Calculated properties

DFT-r2SCAN gives CeTeO5 (C2/c) a Bader volume averaged over Ce sites of 15.5 Å3, a Bader volume averaged over Te sites of 8.5 Å3 and a Bader volume averaged over O sites of 15.0 Å3.
DFT-r2SCAN gives Ag3Bi3SnS8 (R-3m) a Bader volume averaged over Ag sites of 18.8 Å3, a Bader volume averaged over Bi sites of 22.2 Å3, a Bader volume averaged over Sn sites of 14.8 Å3 and a Bader volume averaged over S sites of 26.1 Å3.
r2SCAN+U gives MgTi3O6 (R-3) a Bader volume averaged over Mg sites of 4.6 Å3, a Bader volume averaged over Ti sites of 7.7 Å3 and a Bader volume averaged over O sites of 13.5 Å3.
DFT-r2SCAN predicts that ErNiB4 (I4/mmm) has a Bader volume averaged over Er sites of 13.5 Å3, a Bader volume averaged over Ni sites of 11.2 Å3 and a Bader volume averaged over B sites of 8.6 Å3.
r2SCAN+U predicts that La2CoMnO6 (C2/m) has a Bader volume averaged over La sites of 17.3 Å3, a Bader volume averaged over Co sites of 8.2 Å3, a Bader volume averaged over Mn sites of 6.5 Å3 and a Bader volume averaged over O sites of 11.4 Å3.
r2SCAN+rVV10 gives K2NaRhCl6 (P-3m1) a Bader volume averaged over K sites of 21.7 Å3, a Bader volume averaged over Na sites of 8.6 Å3, a Bader volume averaged over Rh sites of 13.1 Å3 and a Bader volume averaged over Cl sites of 30.7 Å3.
r2SCAN+U gives NaCaPuBr6 (P-31c) a Bader volume averaged over Na sites of 10.6 Å3, a Bader volume averaged over Ca sites of 13.8 Å3, a Bader volume averaged over Pu sites of 21.5 Å3 and a Bader volume averaged over Br sites of 42.7 Å3.
DFT-r2SCAN predicts that Ca2LaAl (P4mm) has a Bader volume averaged over Ca sites of 24.5 Å3, a Bader volume averaged over La sites of 44.8 Å3 and a Bader volume averaged over Al sites of 44.7 Å3.
r2SCAN+U gives PrNiO3 (R-3c) a Bader volume averaged over Pr sites of 16.0 Å3, a Bader volume averaged over Ni sites of 7.1 Å3 and a Bader volume averaged over O sites of 11.0 Å3.
r2SCAN+U predicts that Cs2KPuBr5 (Cmc21) has a Bader volume averaged over Cs sites of 40.5 Å3, a Bader volume averaged over K sites of 22.5 Å3, a Bader volume averaged over Pu sites of 26.3 Å3 and a Bader volume averaged over Br sites of 45.6 Å3.
r2SCAN+rVV10 gives C14H24F4N4Ti (P-1) a Bader volume averaged over N sites of 10.9 Å3, a Bader volume averaged over H sites of 6.1 Å3, a Bader volume averaged over Ti sites of 7.0 Å3, a Bader volume averaged over C sites of 9.3 Å3 and a Bader volume averaged over F sites of 15.6 Å3.
r2SCAN+rVV10 predicts that Ba2MgThSe5 (Cmc21) has a Bader volume averaged over Ba sites of 27.1 Å3, a Bader volume averaged over Mg sites of 6.8 Å3, a Bader volume averaged over Th sites of 22.2 Å3 and a Bader volume averaged over Se sites of 37.4 Å3.
DFT-r2SCAN gives Ag5Te4 (I4/m) a Bader volume averaged over Ag sites of 18.5 Å3 and a Bader volume averaged over Te sites of 32.4 Å3.
r2SCAN+rVV10 predicts that Ba4MnAs4 (P42/nmc) has a Bader volume averaged over Ba sites of 30.1 Å3, a Bader volume averaged over Mn sites of 13.4 Å3 and a Bader volume averaged over As sites of 41.6 Å3.
DFT-r2SCAN predicts that La8MgHf4O20 (Pm) has a Bader volume averaged over La sites of 18.9 Å3, a Bader volume averaged over Mg sites of 14.8 Å3, a Bader volume averaged over Hf sites of 12.3 Å3 and a Bader volume averaged over O sites of 15.8 Å3.
DFT-r2SCAN gives Sc2NiZn (P4/mmm) a Bader volume averaged over Sc sites of 11.5 Å3, a Bader volume averaged over Ni sites of 22.7 Å3 and a Bader volume averaged over Zn sites of 22.1 Å3.